Simulation summary

compound	symmetry	system	functional	remark	result
tetragonal CdPaPuO₆	P4₂nm, tetragonal	-	DFT (r2SCAN)	-	density of states effective mass for electrons 34 m_e; electron effective density of states (Nc) at 300 K 4.9e+21 cm⁻³; gap to the next-higher conduction band in the same spin channel 0.00 eV; effective hole mass 7.5 m_e; density of states effective mass of holes 8.5 m_e; valence band effective density of states Nv at 300 K 6.2e+20 cm⁻³
monoclinic Sc₆SnGe₂Te₃	C2/m, monoclinic	-	DFT (r2SCAN)	-	unscreened free-electron (Drude) plasma energy 2.02 eV; minimum Drude plasma frequency over polarization directions 1.91 eV; energy of the lowest plasmon mode 16.04 eV; solar-weighted absorptance of an optically thick sample 56 %; visible transmittance T_vis at a film thickness of 10 nm 34 %; hyperbolic bandwidth 0.00 eV
orthorhombic KSrNb₂O₆F	Immm, orthorhombic	at 300 K	DFT (r2SCAN)	-	κph 2.9 W/(m K); isotopically pure lattice thermal conductivity 2.9 W/(m K); lattice thermal conductivity at a grain size of 100 nm 2.5 W/(m K); phonon thermal diffusivity 1.3 mm²/s; volumetric specific heat at constant volume 2.19 MJ/(m³ K); heat-capacity-weighted anharmonic phonon linewidth as a percentage of frequency 4.5
monoclinic CaTiGeO₅	C2/c, monoclinic	(100) surface, outermost layer O, subsurface O and CaTiGeO, from the bulk band edges	hybrid DFT (HSE06)	-	surface ionisation energy 8.11 eV
Bi₁₂SiO₂₀ (100) covered by CdP₂ (010)	-	-	r2SCAN+rVV10	-	minimum interfacial distance 1.64 Å
In5GaP4Sb2	P3m1	neutral In vacancy (site 5 of 5), 36-atom cell	DFT (r2SCAN)	doubtful	net spin magnetization integrated over the cell 0.333 μB; maximum site-projected spin moment 0.119 μB
triclinic (O₂)Sb(Cl₂)F₆	P-1, triclinic	-	r2SCAN+rVV10	-	elastic modulus c45 -1.2 GPa; elastic modulus c46 0.3 GPa; elastic modulus c56 3.7 GPa
triclinic CuMn₇(PO₄)₁₂	P1, triclinic	-	r2SCAN+U	-	volume magnetization μ0M 0.060 T; Fermi-level spin polarization 79 %
Rb2Mg3GeP4	C222	-	DFT-PBEsol	doubtful	directionally averaged hole effective mass (harmonic mean) 0.863 m_e
Sc2TiNi4Si4	Immm	-	DFT (r2SCAN)	-	DOS at EF 0.57 per eV per atom
CrSO4	Cmcm	-	r2SCAN+U	-	dNN(S–O) 1.47 Å; dNN(Cr–O) 2.01 Å
Ti₅Si₃ (10-10) covered by NbGa₃ (112)	-	-	r2SCAN+rVV10	-	work of separation per unit area 3.64 J/m^2; minimum interfacial distance 2.49 Å; work function of the film minus that of the substrate 0.734 eV
tetragonal Ag₂GaSnSe₄	I-4, tetragonal	-	hybrid DFT (HSE06)	-	max. abs. magnetic moment per Sn atom (within atomic spheres) 0.14 μB; max. abs. magnetic moment per Se atom (within atomic spheres) 0.11 μB
monoclinic C₁₀H₂F₂O₂S₂	C2/c, monoclinic	-	rVV10	-	B0 13 GPa
fluoroperovskite cesium calcium fluoride	-	Ca-site Na, in the growth that favours it most	r2SCAN with HSE06 band edges	further charges may be stable	defect formation energy ΔHD,q (q = 0, EF = EV) 0.43 eV; defect formation energy ΔHD,q (q = -1, EF = EV) 2.92 eV
FeNi2	Immm	double counting: fixed, kelvin: 600	r2SCAN+DMFT at 600 K with a fixed double counting	-	proportion of states on the magnetic ions at the poorer edge of the DMFT band gap, defined as 0 if the gap is absent or set by a broad band 0.00 %
amorphous NiZr (atomic ratio Ni:Zr = 51:49)	-	-	DFT (r2SCAN)	a learned potential made the glass	density 7.561 g/cm³; average coordination number Z 12.133; avg. bond length 2.857 Å; per-atom formation energy -0.309 eV atom⁻¹
monoclinic C₁₃H₁₃ClN₂O₃	P2₁, monoclinic	-	r2SCAN+rVV10	-	2p-projected electron count per C site in the occupied bands 2.7; occupied C 2p band center relative to the valence band maximum -5.35 eV; 1s-projected electron count per H site in the occupied bands 0.6; occupied H 1s band center relative to the valence band maximum -6.47 eV; 2p-projected electron count per O site in the occupied bands 4.7; occupied O 2p band center relative to the valence band maximum -3.87 eV
In0.375Al0.625P/Al0.0625Ga0.9375As on GaAs(001)	-	-	HSE06 with spin–orbit coupling	-	conduction band offset of the second layer with respect to the first layer 0.003 eV; valence band offset of the first layer with respect to the second layer -0.770 eV; calculated bandgap of the first layer 2.141 eV; calculated bandgap of the second layer 1.373 eV
tetragonal Ca₂PdSn₈	P4/mmm, tetragonal	-	DFT (r2SCAN)	-	absorptive part of the interband relative permittivity at 3 eV 10; absorptive part of the interband relative permittivity at 5 eV 5.2
orthorhombic SrCo₂SbN	Cmcm, orthorhombic	-	DFT (r2SCAN)	-	3d-projected electron count per Co site in the occupied bands 7.7; mean energy of the filled cobalt 3d states measured from the Fermi level -2.44 eV; 5s-projected electron count per Sb site in the occupied bands 1.7; mean energy of the filled antimony 5s states measured from the Fermi level -10.26 eV; 5p-projected electron count per Sb site in the occupied bands 4.1; mean energy of the filled antimony 5p states measured from the Fermi level -3.63 eV
orthorhombic ordered Cd₀.₂Zn₀.₈Se₀.₈S₀.₂	Imm2, orthorhombic	valence-band holes	HSE06 with spin–orbit coupling	-	largest ratio of power factor to scattering time at 300 K 7.1 ×10¹⁰ W/(m K² s); largest ratio of power factor to scattering time at 600 K 22 ×10¹⁰ W/(m K² s); largest ratio of power factor to scattering time at 900 K 46 ×10¹⁰ W/(m K² s)
amorphous Zr28Hf27La23Ti22 oxide	-	-	r2SCAN+rVV10	a learned potential made the glass	harmonic specific heat at 500 K 0.442 J g⁻¹ K⁻¹; harmonic specific heat at 600 K 0.456 J g⁻¹ K⁻¹
tetragonal Ti₂Fe₂RhIrAl₂	P-4m2, tetragonal	-	DFT (r2SCAN)	-	cohesive energy including spin-orbit coupling 5.42 eV atom⁻¹